With r2SCAN+rVV10, we obtain for a FeAs2 (101) (Pnnm)/Pb2ZrTiO6 (110) (I4mm) [perovskite (100)] junction an ideal work of separation of 1.23 J m⁻², a shortest film–substrate distance of 1.90 Å and an interfacial dipole energy of 1.46 eV.
With r2SCAN+rVV10, we obtain for an YSi2 (10-10) (P6/mmm)/TaB (010) (Cmcm) junction an ideal work of separation of 4.18 J m⁻², a shortest film–substrate distance of 2.15 Å and a contact potential difference Φ(YSi2) − Φ(TaB) of 0.21 eV.
Calculations on I4/mmm Ba2ZnN2(001) on Fdd2 Ba3P4(010) with r2SCAN+rVV10 yield an ideal work of separation of 0.653 J m⁻², a shortest film–substrate distance of 2.50 Å and an interfacial dipole energy of -0.308 eV.
Calculations on a NdTe (100) (Fm-3m)/NdS2 (100) (P2_1/c) junction with r2SCAN+rVV10 (remark: this method failed a lab check: work of separation) yield an ideal work of separation of 0.683 J m⁻².
With r2SCAN+rVV10, we obtain for Im-3m Mo(110) on Pm-3m CsBr(110) (remark: this method failed a lab check: work of separation) an ideal work of separation of 0.60 J m⁻².
With r2SCAN+rVV10, we obtain for P4/mmm K2PtCl4(100) on P-3m1 MgI2(0001) an ideal work of separation of 0.153 J m⁻², a shortest film–substrate distance of 3.57 Å and an interfacial dipole energy of -0.391 eV.
Calculations on a Na (100) (Im-3m)/PrN (100) (Fm-3m) junction with r2SCAN+rVV10 (remark: this method failed a lab check: work of separation) yield an ideal work of separation of 0.55 J m⁻².
Calculations on P-3m1 SrMg2Sb2(0001) on I4/mmm Bi2O2Se(103) with r2SCAN+rVV10 yield an ideal work of separation of 0.892 J m⁻² and a shortest film–substrate distance of 1.97 Å.
With r2SCAN+rVV10, we obtain for a RuAl (100) (Pm-3m)/AlGaAs2 (100) (P-4m2) [zincblende (110)] junction (remark: this method failed a lab check: work of separation) an ideal work of separation of 4.02 J m⁻².
With r2SCAN+rVV10, we obtain for a Sn (100) (I4_1/amd)/Nb5Te4 (110) (I4/m) junction an ideal work of separation of 0.744 J m⁻², a shortest film–substrate distance of 2.96 Å and a contact potential difference Φ(Sn) − Φ(Nb5Te4) of -0.0700 eV.
Calculations on a NdZn (111) (Pm-3m)/Co (0001) (P6_3/mmc) junction, fit 2 with r2SCAN+rVV10 yield an ideal work of separation of 2.99 J m⁻², a shortest film–substrate distance of 2.41 Å and a contact potential difference Φ(NdZn) − Φ(Co) of -1.59 eV.
With r2SCAN+rVV10, we obtain for P4/mmm TiAl(110) on I-42d MgSiAs2(101) (remark: this method failed a lab check: work of separation) an ideal work of separation of 1.75 J m⁻².